Sr₆Y₂Al₄O₁₅ (#5) by r2SCAN => mean Bader basin volume (Sr) 16.9 Å³, mean Bader basin volume (Y) 12.0 Å³, mean Bader basin volume (Al) 3.6 Å³, mean Bader basin volume (O) 16.5 Å³
LaZn₄Ge₃ (#123) by r2SCAN => mean Bader basin volume (La) 23.1 Å³, mean Bader basin volume (Zn) 15.8 Å³, mean Bader basin volume (Ge) 22.0 Å³